Computed values

SrBi2O6 (strontium bismuth oxide) in #162 | vdW-DF3-opt2 | unit cell volume (9 atoms): 145.3 Å³
Rb2TaNbO6 in Pm | DFT (PBEsol) | unit-cell volume: 132.5 Å³ | number of formula units Z: 1
strontium tin oxide in #74 | rigid-ion Morse (force field) | volume of the conventional unit cell (Z = 4): 267.6 Å³
SrMgAg in P4/nmm | DFT (PBEsol) | unit cell volume: 165.5 Å³ | number of formula units Z: 2
copper vanadium telluride in #215 | r2SCANh | unit cell volume: 207.0 Å³ | number of formula units Z: 1
intermetallic W4CuAl3 in #156 | SevenNet-l3i5 (machine-learned potential) | unit-cell volume (Z = 1): 125.3 Å³
Ti2MnFeIr2Al2 in P-4m2 | r2SCAN meta-GGA | unit cell volume: 106.5 Å³ | number of atoms in the cell: 8 | volume per atom: 13.32 Å³
BeCu2SnTe4 (beryllium copper tin telluride) in #82 | HSE06 hybrid DFT | unit cell volume: 434.9 Å³ | number of formula units Z: 2
Cd3BeS3Te in R3m | PET-OMAD-S (machine-learned potential) | unit cell volume (hexagonal axes, 24 atoms): 568.2 Å³
fluorite-type cobalt disilicide in #225 | GFN1-xTB (tight binding) | volume of the conventional unit cell (12 atoms): 164.2 Å³ | volume per atom: 13.68 Å³
Zr4PdPt3Ge4 in P-43m | DFT (PBEsol) | unit-cell volume: 229.6 Å³ | number of formula units Z: 1 | volume per atom: 19.13 Å³
Zr4TiMoN6 (zirconium titanium molybdenum nitride) in #156 | r2SCAN meta-GGA | unit cell volume (12 atoms): 135.5 Å³
Pt4Ni2Ge3 (platinum nickel germanide) in #38 | DFT-LDA | cell volume V: 252.0 Å³ | number of atoms in the cell: 18 | volume per atom: 14.00 Å³
Y3O3(OH)Se in C2 | optB86b-vdW | conventional cell volume (36 atoms): 528.8 Å³
BiAuH2F2 in #160 | PBE+D3(BJ) (remark: doubtful) | unit cell volume (hexagonal axes, Z = 3): 274.5 Å³
intermetallic TiNbMo2 in #6 | DFT-LDA | volume of the unit cell: 62.27 Å³ | number of atoms in the cell: 4
Al2NP in P-3m1 | PET-OMat-S (machine-learned potential) | unit cell volume: 47.62 Å³ | number of atoms in the cell: 4 | volume per atom: 11.90 Å³
cobalt monoboride in #62 | HSEsol | volume of the unit cell (8 atoms): 58.22 Å³
silicon(IV) sulfide in #194 | PBE+D3(BJ) | volume of the conventional unit cell: 104.7 Å³ | number of atoms in the cell: 6
SrAl2B2O7 in #63 | r2SCAN meta-GGA | cell volume: 538.1 Å³ | number of atoms in the cell: 48 | volume per atom: 11.21 Å³
Al4Te2SeS in #156 | DFT-LDA | unit cell volume: 209.2 Å³ | number of formula units Z: 1
Mn3Al in I4/mmm | r2SCAN meta-GGA | unit cell volume (Z = 2): 107.2 Å³
CaMgZn2Se4 (calcium magnesium zinc selenide) in #38 | DFT (PBEsol) | conventional cell volume (16 atoms): 439.1 Å³
intermetallic Ir3NiCu2 in #99 | r2SCAN meta-GGA | unit cell volume: 77.02 Å³ | number of formula units Z: 1